- ZrVB4 (zirconium vanadium boride) in Pbam, orthorhombic, (041) surface plane: r2SCAN workfunction 4.32 eV
- AgBi4F13 (silver bismuth fluoride) in I-4, tetragonal, free holes: HSE06 + spin-orbit coupling (remark: The holes are so heavy that they may hop rather than move in bands, which the calculation assumes) largest ratio of power factor to scattering time at 300 K 2.5 ×10¹⁰ W/(m K² s), largest ratio of power factor to scattering time at 600 K 1.7 ×10¹⁰ W/(m K² s), largest ratio of power factor to scattering time at 900 K 1.3 ×10¹⁰ W/(m K² s)
- rhombohedral Lu6MoO12: HSE06+BSE (remark: doubtful) binding energy Eb of the lowest-energy direct exciton 0.914 eV, excitation energy of the lowest-lying bright excitonic state 3.126 eV, index of refraction at 589 nm (excitons included) 2.188
- BaPt6B3 (barium platinum boride) in P1, triclinic: r2SCAN E_form -0.46 eV per atom
- Y-Pd-Au compound Y5PdAu4 in P4/mmm, tetragonal: r2SCAN electron occupation of the 4d subshell per yttrium atom 2.1, mean energy of the filled yttrium 4d states measured from the Fermi level -2.55 eV, electron occupation of the 4d subshell per palladium atom 9.3, mean energy of the filled palladium 4d states measured from the Fermi level -3.27 eV, electron occupation of the 5d subshell per gold atom 9.6, mean energy of the filled gold 5d states measured from the Fermi level -5.07 eV
- CsLiTiBr6 (cesium lithium titanium bromide) in P312, trigonal: HSE06 calculated energy band gap 2.85 eV
- orthorhombic AgInS2, In-on-S antisite defect (In(S)), site at 0.09 0.13 0.38, multiplicity 4, Wyckoff letter a: r2SCAN with HSE06 band edges (remark: further charges may be stable) transition level (+/3+) above Ev 0.50 eV, transition level (+/3+) below Ec 1.10 eV, donor level (0/+) above Ev 1.43 eV, donor level (0/+) below Ec 0.18 eV
- Pd7InGe2 in I4/mmm: r2SCAN bulk modulus K 158 GPa
- F1 Li1 O4 P1 V1 in P-1, triclinic: HSE06+D3 volume 10.6 Å³/atom
- CsTlBr4 in P212121: HSE06 calculated energy band gap 2.87 eV
- V4NiGa in Cmmm: r2SCAN ħω_p (intraband, unscreened) 4.59 eV, minimum Drude plasma frequency over polarization directions 3.12 eV, energy of the lowest-lying plasmon 18.25 eV, Q_LSP (−ε′/ε″) at 633 nm 0.08, solar absorptance at zero transmittance 38 %, visible transmittance T_vis at a film thickness of 10 nm 21 %
- Sr-Rh-Ga compound Sr2RhGa in R3m, rhombohedral: r2SCAN second-largest principal plasma energy ħω_p as a fraction of the largest 1, planar-surface αs 41 %, visible light transmittance of a film 10 nm thick 41 %, Q_LSP (−ε′/ε″) at 633 nm 0.36, spectral reflectance at 633 nm 50 %, variation of reflectance R with polarisation at 633 nm 33 points
- Y7Ir2S2 (yttrium iridium sulfide) in Imm2, orthorhombic: r2SCAN CIELAB lightness 70, a* 3, yellowness (b*) 7, C* 7
- Tl2AgCuSe4 (thallium silver copper selenide) in I-4, tetragonal: r2SCAN+rVV10 Ag-site Vzz -1.22 ×10²¹ V/m², EFG asymmetry parameter η at the Ag site 0.00, Cu-site Vzz 0.71 ×10²¹ V/m², EFG asymmetry parameter η at the Cu site 0.00, modulus of the copper nuclear quadrupole coupling e²Qq/h 3.76 MHz, position of the highest-frequency peak in the copper NQR spectrum 1.88 MHz
- Ag2 O4 Te1 in C2/m, monoclinic: r2SCAN onset of interband transitions 0.87 eV, solar absorptance at zero transmittance 81 %, visible transmittance T_vis at a film thickness of 10 nm 77 %, hyperbolic window width 0.00 eV, mean interband ε″ (800–2500 nm) 1.2
- Al1 As1 B3 P3 in Amm2, orthorhombic, at a pressure of 1.5 GPa: LDA frequency of the lowest Γ-point optical mode (negative values denote imaginary frequencies) 64.58 cm⁻¹
- HfSi2C3 in P3m1: MACE-MPA-0 (machine-learned potential) volume 12.4 Å³/atom
- Sr4PbS5 (strontium lead sulfide) in I4/mmm, tetragonal: PET-OMAD-S (machine-learned potential) frequency of the lowest Γ-point optical mode (negative values denote imaginary frequencies) 36.76 cm⁻¹
- Se1 Te3 W2 in Cm, monoclinic, P at the Se position (P(Se)) (site 2 of 2), 1 of 4 replaced: HSE06 calculated widest band gap in the vicinity of the Fermi level 0.509 eV, calculated gap between the highest occupied and lowest unoccupied levels 0.000 eV
- Au-Ag compound Au5Ag in P4/mmm, tetragonal, Pt at the Ag position (Pt(Ag)), 1 of 4 replaced: MACE-MPA-0 (machine-learned potential) ΔE_sub 0.15 eV
- Ge1 Os1 S1 in Pmn21, orthorhombic, temperature: 300: r2SCAN+rVV10 phonon thermal conductivity κph in the direction where it is highest, from the Boltzmann equation with r2SCAN at 300 K 29.54 W/m·K, isotopically pure average lattice thermal conductivity at 300 K (r2SCAN, BTE) 30.18 W/m·K, relative weight of four-phonon processes in the scattering of heat-conducting phonons at 300 K (r2SCAN Boltzmann transport) 3.0 %, MFP below which phonons contribute 50% of κ_lat at 300 K (r²SCAN, BTE) 95.7 nm, lattice thermal conductivity along the a axis at 300 K from the Boltzmann transport equation with r2SCAN 29.54 W/m·K, κ_lat,b (300 K, BTE, r2SCAN) 26.92 W/m·K
- Ra2EuSbO6 in Fm-3m: r2SCAN Eu local moment 5.93 μB
- TiAuB (titanium gold boride) in P-3m1, trigonal: MACE-MPA-0 (machine-learned potential) volume 13.6 Å³/atom
- Ge20 I4 Sb3 in Pm-3n, cubic, face: (1 0 0): a learned potential, on slabs that it relaxed and DFT didn't Wulff-averaged surface energy from slabs optimized by a machine learning interatomic potential without DFT relaxation 0.72 J m⁻², area fraction of the dominant facet family in the Wulff shape (MLIP-relaxed slabs, no DFT relaxation) 77 %, Wulff shape flatness (MLIP-relaxed slabs, no DFT relaxation) 1, elongation of the Wulff polyhedron based on surface slabs relaxed by a machine-learned force field instead of DFT 1, equilibrium morphology sphericity (slabs optimised by ML potential, not by DFT) 0.91, proportion of the equilibrium habit covered by {100} faces, based on MLP-relaxed slabs without DFT re-relaxation 20 %
- La3Y2Au3 in Immm: r2SCAN C11 91.0 GPa, C12 43.9 GPa, C13 46.9 GPa, C22 77.5 GPa, C23 42.0 GPa, C33 85.3 GPa
- Rh-Ga compound RhGa3 in Cmcm, orthorhombic: r2SCAN shear elastic modulus 42 GPa, elastic modulus 112 GPa
- Pd3Ge in Pnma: r2SCAN E_form -0.44 eV per atom
- Re2 S3 Se1 in Imm2, orthorhombic: vdW-DF-cx total magnetic moment per atom 0.00 Bohr magnetons per atom
- Hf-Cd compound Hf5Cd3 in P4/mmm, tetragonal: PBEsol volume 20.7 Å³/atom
- CuAlSnSe4 in I-4, electrons: HSE06 + spin-orbit coupling largest ratio of power factor to scattering time at 300 K 6.9 ×10¹⁰ W/(m K² s), largest ratio of power factor to scattering time at 600 K 21 ×10¹⁰ W/(m K² s), largest ratio of power factor to scattering time at 900 K 36 ×10¹⁰ W/(m K² s)
- Ba3 Mg1 Nb1 O9 Ta1 in P3m1, trigonal: r2SCAN (remark: signs depend on the cell's orientation) second-order non-linear optical coefficient d31 -1.02 pm/V, second-order non-linear optical coefficient d22 -0.83 pm/V, second-order non-linear optical coefficient d33 -0.16 pm/V
- hexagonal Si3N4 (0001) covered by fcc Al (111): r2SCAN+rVV10 (remark: this method failed a lab check: work of separation) ideal work of separation (W_sep) 2.62 J m⁻²